cristobalite-type BPO4 [I-4], on the r2SCAN structure
functional: DD-r²SCANH
theoretical bandgap energy: 12.11 eV

ZrPtSe$_{2}$Te$_{2}$ [#156], uniaxial [11$\bar{2}$0] strain of +0.75%
functional: r²SCAN+D3(BJ)
theoretical bandgap energy: 0.00 eV

CdAsBr [#11]
functional: HSE
theoretical bandgap energy: 0.87 eV

BaAgAsSe$_{3}$ [#12]
functional: HSE
theoretical bandgap energy: 1.33 eV

CaGe$_{2}$NbO$_{7}$ [#5]
functional: r²SCAN
theoretical bandgap energy: 0.83 eV

YTiO3F [C2/m]
functional: evGW0
theoretical bandgap energy: 6.35 eV

YVF$_{5}$ [#15]
functional: HSE
theoretical bandgap energy: 3.79 eV

MgNi$_{2}$(SeO$_{3}$)$_{2}$Cl$_{2}$ [#12]
functional: HSE
theoretical bandgap energy: 4.61 eV

TaMnIr$_{2}$ [#119]
functional: r²SCAN+rVV10
remark: not the ground state
theoretical bandgap energy: 0.00 eV

NaPu2Cl8 (sodium plutonium chloride) [C2/m]
functional: HSE
theoretical bandgap energy: 0.33 eV

Sr11P10 [Immm]
functional: HSE
theoretical bandgap energy: 0.80 eV

CuScSn$_{2}$Se$_{5}$ [#36]
functional: HSE
theoretical bandgap energy: 0.00 eV

CuAlS2 [Pmn21]
functional: B1WC
theoretical bandgap energy: 1.36 eV
observed: CuAlS2 (chalcopyrite, I-42d): band gap = 3.49 eV (direct)

Ti2RuO5 [Pmn21]
functional: r²SCAN+U
theoretical bandgap energy: 0.00 eV

wurtzite ZnSe, uniaxial [11$\bar{2}$0] strain of -0.5%
functional: PBE0
theoretical bandgap energy: 3.08 eV
observed: unstrained ZnSe (wurtzite, P63mc): band gap = 2.83 eV

K3Bi3Te2SSe3 [Cm]
functional: DD-r²SCANH
theoretical bandgap energy: 1.92 eV

ordered Mg$_{0.2}$Cd$_{0.4}$Hg$_{0.4}$Te [#44], (001) in-plane biaxial strain of +1.5%
functional: evGW0@r²SCAN
theoretical bandgap energy: 0.97 eV

PdNiCu$_{4}$ [#123]
functional: r²SCAN+rVV10
theoretical bandgap energy: 0.00 eV

CsRbPdSe$_{2}$ [#12], C2/m ordered phase, 71% dissimilar pairs
functional: HSE
theoretical bandgap energy: 1.91 eV

TaNiGa [#63]
functional: HSEsol
theoretical bandgap energy: 0.00 eV

Na$_{2}$Mg$_{3}$F$_{8}$ [#12]
functional: HSE
theoretical bandgap energy: 9.01 eV

MoZrTi$_{2}$O$_{8}$ [#89]
functional: GGA-PBEsol
theoretical bandgap energy: 0.00 eV

Nb$_{6}$Ag$_{3}$Hg [#38]
functional: HISS
theoretical bandgap energy: 0.00 eV

B2 VRu, external pressure of 8 GPa
functional: SCAN
theoretical bandgap energy: 0.00 eV
observed: VRu (CsCl type, Pm-3m) at ambient pressure: band gap = 0 eV (a metal, no gap)